Simulation summary

Task: estimate the LDA result for cristobalite-type BAsO4 [I-4].
Answer: me* 0.65 m_0

Q: What does r2SCAN give for NaW₂O₆ [I4/mmm]?
A: The optical transmission window width above the lowest-energy plasmon is 1.47 eV, the width of the photon-energy interval showing hyperbolic behaviour is 0.00 eV, the CIELAB chroma is 64, the CIELAB L* is 32, the colour coordinate a* is 64 and the b* color value (+ yellow, − blue) is -2.

Q: What does r2SCAN+U give for zircon-type YCrO₄?
A: The modulus of rigidity (G) is 50 GPa and the tensile modulus is 134 GPa.

Task: estimate the r2SCAN result for Mn₂Fe₂GeN₅ [C2].
Answer: magnetization M 0.00 μB per atom

Task: estimate the r2SCAN result for wurtzite MgO [P6₃mc].
Answer: me* 0.37 m_0

Task: estimate the r2SCAN+rVV10 result for CaMnPH [P4/nmm].
Answer: largest atom-resolved magnetic moment 3.54 μB, saturation magnetic polarisation Js 0.00 T and energy of the lowest non-ferromagnetic order relative to the ferromagnetic state -447 meV per magnetic atom

Q: What does r2SCAN+U give for Co₃Fe₂TiO₈ [R3̄m]?
A: The largest atom-resolved magnetic moment is 3.73 μB, the saturation magnetic polarisation Js is 0.08 T and the energy of the lowest non-ferromagnetic order relative to the ferromagnetic state is -126 meV per magnetic atom.

Task: estimate the r2SCAN+rVV10 result for Li₂SiTeO₆ [P3̄1c].
Answer: modulus of rigidity (G) 60.2 GPa and tensile modulus 154 GPa

Q: What does G0W0 from r2SCAN, before the exciton give for Na₂MgSiS₄ [Pc]?
A: The theoretical G0W0 band gap without excitonic effects is 5.49 eV.

Task: estimate the rev-vdW-DF2 result for InOCl [Pmmn].
Answer: magnetization M 0.00 μB per atom

Q: What does r2SCAN give for RbMn2PPo [I4mm]?
A: The cell volume per atom is 27.8 Å³ per atom.

Task: estimate the r2SCAN result for TaNb₄Te₄ [I4/m].
Answer: cell volume per atom 23.8 Å³ per atom

Q: What does PBEsol give for cubic Na₂S?
A: The isotropic Poisson ratio (VRH) is 0.242, the longitudinal sound velocity vl (polycrystalline) is 5.355 km s⁻¹, the transverse wave speed cT in a polycrystalline solid is 3.122 km s⁻¹ and the θD^el is 362.6 K.

Task: estimate the r2SCAN+rVV10 result for CsSn2O2F5 [Cmmm].
Answer: theoretical minimum direct band gap 4.23 eV

Task: estimate the PBE result for BaMgPt [Pnma].
Answer: cell volume per atom 27.0 Å³ per atom

Task: estimate the r2SCAN result for Mn₂Ni₃Ge [R3̄m].
Answer: cell volume per atom 12.5 Å³ per atom